Simulation summary

Ba2Pd4In5 (Fmmm) was studied in r2SCAN meta-GGA, where its Pd–In nearest-neighbor distance equals 2.66 angstrom and its Ba–Pd nearest-neighbor distance equals 3.58 angstrom.

Within r2SCAN meta-GGA, Sr3Ga4Ge4 (C2/m) is found to have a first-neighbor distance r(Ge–Ge) of 2.52 angstrom, a Ga–Ge nearest-neighbor distance of 2.53 angstrom, a Sr–Ga nearest-neighbor distance of 3.16 angstrom and a Sr–Ge nearest-neighbor distance of 3.20 angstrom.

Pd<sub>3</sub>CoY<sub>4</sub> (Pmm2) was studied in r2SCAN meta-GGA, where its Co–Pd nearest-neighbor distance equals 2.80 angstrom, its first-neighbor distance r(Pd–Pd) equals 2.85 angstrom, its Y–Co nearest-neighbor distance equals 2.85 angstrom and its Y–Pd nearest-neighbor distance equals 2.92 angstrom.

GaZr<sub>2</sub>Y (Cmcm) was studied in r2SCAN meta-GGA, where its Zr–Ga nearest-neighbor distance equals 2.98 angstrom and its Y–Ga nearest-neighbor distance equals 3.07 angstrom.

Within r2SCAN meta-GGA, AlZr<sub>8</sub> (I4/mmm) is found to have a Zr–Al nearest-neighbor distance of 3.09 angstrom and a first-neighbor distance r(Zr–Zr) of 3.12 angstrom.

NiBaP<sub>2</sub>O<sub>7</sub> (P-1) was studied in r²SCAN+U, where its P–O nearest-neighbor distance equals 1.49 angstrom, its Ni–O nearest-neighbor distance equals 1.99 angstrom and its Ba–O nearest-neighbor distance equals 2.72 angstrom.

Within r²SCAN+rVV10, C<sub>4</sub>H<sub>4</sub>CuO<sub>6</sub> (P2<sub>1</sub>2<sub>1</sub>2) is found to have a H–O nearest-neighbor distance of 0.97 angstrom, a H–C nearest-neighbor distance of 1.09 angstrom, a C–O nearest-neighbor distance of 1.23 angstrom and a Cu–O nearest-neighbor distance of 1.92 angstrom.

K3NpCl6 (R-3) was studied in r²SCAN+rVV10, where its Np–Cl nearest-neighbor distance equals 2.74 angstrom and its K–Cl nearest-neighbor distance equals 3.07 angstrom.

Within r2SCAN meta-GGA, Rb5F6 (C2/m) is found to have a Rb–F nearest-neighbor distance of 2.62 angstrom.

TiTe (P6<sub>3</sub>/mmc) was studied in r2SCAN meta-GGA, where its Ti–Te nearest-neighbor distance equals 2.85 angstrom.

C<sub>12</sub>H<sub>14</sub>CoN<sub>4</sub>O<sub>5</sub>Se<sub>2</sub> (P-1) was studied in r²SCAN+rVV10, where its O–H nearest-neighbor distance equals 0.97 angstrom, its C–H nearest-neighbor distance equals 1.08 angstrom, its C–N nearest-neighbor distance equals 1.17 angstrom, its O–N nearest-neighbor distance equals 1.33 angstrom, its first-neighbor distance r(C–C) equals 1.37 angstrom and its C–Se nearest-neighbor distance equals 1.77 angstrom.

Within r2SCAN meta-GGA, RbBF4 (Cmcm) is found to have a B–F nearest-neighbor distance of 1.40 angstrom and a Rb–F nearest-neighbor distance of 2.83 angstrom.

Within r2SCAN meta-GGA, WMgYNaO<sub>6</sub> (P2<sub>1</sub>) is found to have a W–O nearest-neighbor distance of 1.82 angstrom, a Mg–O nearest-neighbor distance of 2.05 angstrom, an Y–O nearest-neighbor distance of 2.25 angstrom and a Na–O nearest-neighbor distance of 2.30 angstrom.

CsGdCuS3 (Cmcm) was studied in r²SCAN+rVV10, where its Cu–S nearest-neighbor distance equals 2.28 angstrom, its Gd–S nearest-neighbor distance equals 2.72 angstrom and its Cs–S nearest-neighbor distance equals 3.54 angstrom.

Within r2SCAN meta-GGA, Nb<sub>6</sub>O<sub>13</sub> (C2/m) is found to have a Nb–O nearest-neighbor distance of 1.76 angstrom.

Within r²SCAN+rVV10, C<sub>11</sub>H<sub>13</sub>F<sub>3</sub>O<sub>7</sub> (P2<sub>1</sub>) is found to have a C–H nearest-neighbor distance of 1.08 angstrom, a C–O nearest-neighbor distance of 1.21 angstrom and a C–F nearest-neighbor distance of 1.34 angstrom.

perovskite-type Rh<sub>3</sub>HoB was studied in r2SCAN meta-GGA, where its Rh–B nearest-neighbor distance equals 2.08 angstrom and its Ho–Rh nearest-neighbor distance equals 2.94 angstrom.

Within r2SCAN meta-GGA, YbKFr<sub>2</sub>F<sub>6</sub> (Fm-3m) is found to have an Yb–F nearest-neighbor distance of 2.14 angstrom, a K–F nearest-neighbor distance of 2.58 angstrom and a Fr–F nearest-neighbor distance of 3.35 angstrom.

Within r2SCAN meta-GGA, IrAu2Zn3 (Cmmm) is found to have an Ir–Zn nearest-neighbor distance of 2.60 angstrom and an Au–Zn nearest-neighbor distance of 2.66 angstrom.

CuMgCoF6 (C2/c) was studied in r²SCAN+U, where its Cu–F nearest-neighbor distance equals 1.93 angstrom, its Mg–F nearest-neighbor distance equals 1.93 angstrom and its Co–F nearest-neighbor distance equals 1.99 angstrom.

Ag15In4Al (P4/mmm) was studied in r2SCAN meta-GGA, where its first-neighbor distance r(Ag–Ag) equals 2.85 angstrom, its Ag–Al nearest-neighbor distance equals 2.85 angstrom and its Ag–In nearest-neighbor distance equals 2.94 angstrom.

Within r2SCAN meta-GGA, Cu<sub>5</sub>PSe<sub>4</sub>Cl<sub>2</sub> (Amm2) is found to have a P–Se nearest-neighbor distance of 2.23 angstrom, a Cu–Se nearest-neighbor distance of 2.38 angstrom and a Cu–Cl nearest-neighbor distance of 2.39 angstrom.

Within r²SCAN+rVV10, C<sub>15</sub>H<sub>17</sub>NO<sub>3</sub> (P2<sub>1</sub>) is found to have a C–H nearest-neighbor distance of 1.08 angstrom, a C–O nearest-neighbor distance of 1.21 angstrom, a first-neighbor distance r(C–C) of 1.39 angstrom and a C–N nearest-neighbor distance of 1.39 angstrom.

MgZn4Se5 (P3m1) was studied in r2SCAN meta-GGA, where its Zn–Se nearest-neighbor distance equals 2.45 angstrom and its Mg–Se nearest-neighbor distance equals 2.52 angstrom.

PuNiF<sub>6</sub> (R-3) was studied in r²SCAN+U, where its Ni–F nearest-neighbor distance equals 2.00 angstrom and its Pu–F nearest-neighbor distance equals 2.17 angstrom.

Na6O(PO4)I (F-43m) was studied in r2SCAN meta-GGA, where its P–O nearest-neighbor distance equals 1.56 angstrom, its Na–O nearest-neighbor distance equals 2.23 angstrom and its Na–I nearest-neighbor distance equals 3.35 angstrom.

Within r2SCAN meta-GGA, Pt<sub>6</sub>VTa (P4/mmm) is found to have a first-neighbor distance r(Pt–Pt) of 2.77 angstrom, a Ta–Pt nearest-neighbor distance of 2.77 angstrom and a V–Pt nearest-neighbor distance of 2.79 angstrom.

CeTl<sub>2</sub>RbI<sub>8</sub> (P-1) was studied in r²SCAN+rVV10, where its Ce–I nearest-neighbor distance equals 3.02 angstrom, its first-neighbor distance r(I–I) equals 3.17 angstrom, its Tl–I nearest-neighbor distance equals 3.49 angstrom and its Rb–I nearest-neighbor distance equals 3.83 angstrom.

Al<sub>3</sub>ScY<sub>2</sub> (P4/mmm) was studied in r2SCAN meta-GGA, where its Sc–Al nearest-neighbor distance equals 2.93 angstrom and its Y–Al nearest-neighbor distance equals 3.11 angstrom.

Li4Ni3Fe3Sn2O16 (Cm) was studied in r²SCAN+U, where its Li–O nearest-neighbor distance equals 1.78 angstrom, its Ni–O nearest-neighbor distance equals 1.86 angstrom, its Fe–O nearest-neighbor distance equals 1.87 angstrom and its Sn–O nearest-neighbor distance equals 2.02 angstrom.

Within r2SCAN meta-GGA, Au<sub>4</sub>AgCu<sub>7</sub> (C2/m) is found to have a first-neighbor distance r(Cu–Cu) of 2.47 angstrom, a Cu–Au nearest-neighbor distance of 2.53 angstrom and a Cu–Ag nearest-neighbor distance of 2.62 angstrom.

Ga<sub>2</sub>InAu<sub>8</sub> (C2/m) was studied in r2SCAN meta-GGA, where its Au–Ga nearest-neighbor distance equals 2.60 angstrom, its first-neighbor distance r(Au–Au) equals 2.80 angstrom and its Au–In nearest-neighbor distance equals 2.85 angstrom.